First-principles data

P63/mmc Ti3Al(0001) on R-3c Ga2O3(0001) | r2SCAN+rVV10 (remark: this method failed a lab check: work of separation) | ideal work of separation 2.41 J/m²
monoclinic CuAl(101̄) on a tetragonal TiH₂(101) substrate | r2SCAN+rVV10 | ideal work of separation 1.89 J/m² | shortest interatomic distance across the interface 1.66 Å | work function of CuAl minus that of TiH₂ 0.317 eV
orthorhombic PdS₂(001) on a cubic MnSe(100) substrate | r2SCAN+rVV10 | ideal work of separation 0.62 J/m² | shortest interatomic distance across the interface 2.82 Å | dipole potential step across the interface -0.20 eV
Pbam Bi2Al4O9(100) on P63/mmc WSe2(0001) | r2SCAN+rVV10 | ideal work of separation 0.15 J/m² | shortest interatomic distance across the interface 3.50 Å | dipole potential step across the interface 0.09 eV